[optB88-vdW] Al3BNP3 (Cm, monoclinic): unit cell volume = 254.2 Å³, number of atoms in the cell = 16, volume per atom = 15.88 Å³
[PET-OMat-S (machine-learned potential)] MgCd2ZnS4 (Pm): volume of the unit cell (8 atoms) = 190.9 Å³
[r²SCAN+rVV10] GdZn2 (Imma, orthorhombic): cell volume (12 atoms) = 237.0 Å³
[r²SCAN+rVV10] Cs4CaH4S (I4/m): volume of the conventional unit cell (Z = 2) = 560.4 Å³
[SevenNet-0 (machine-learned potential)] Ba3BiCa3InO2 (P-4m2, tetragonal): unit cell volume = 289.2 Å³, number of atoms in the cell = 10
[PBEsol+D3(BJ)] AsB3P2 (P3m1, trigonal): unit cell volume = 71.90 Å³, number of atoms in the cell = 6
[GGA-PBE] fcc Ca: volume of the unit cell = 168.7 Å³, number of atoms in the cell = 4
[MACE-MPA-0 (machine-learned potential)] IrSiTi (P-62m, hexagonal): unit-cell volume = 130.9 Å³, number of atoms in the cell = 9
[r²SCAN] RaBaTi2O6 (R3m): unit cell volume (hexagonal axes) = 403.8 Å³, number of atoms in the cell = 30
[r²SCAN] Cd2HgSSe2 (Cm, monoclinic): unit cell volume (Z = 4) = 669.5 Å³, volume per atom = 27.89 Å³
[GGA-PBEsol] Al6Co5Mn (Cmmm, orthorhombic): unit cell volume (24 atoms) = 274.0 Å³
[r²SCAN] ScYSe3 (P21/m): cell volume = 269.6 Å³, number of formula units Z = 2, volume per atom = 26.96 Å³
[SevenNet-0 (machine-learned potential)] MnO4W (Cmmm, orthorhombic): cell volume V = 148.0 Å³, number of formula units Z = 2
[WC] Ga4PtSr2Zn3 (P-4m2, tetragonal): unit cell volume (Z = 1) = 195.6 Å³
[r²SCAN+D4] Bi2HgS4 (Fd-3m, cubic): unit-cell volume (56 atoms) = 1505 Å³
[vdW-DF3-opt1] Ta7Pt6 (R-3m): volume of the unit cell (hexagonal axes) = 648.2 Å³, number of atoms in the cell = 39, volume per atom = 16.62 Å³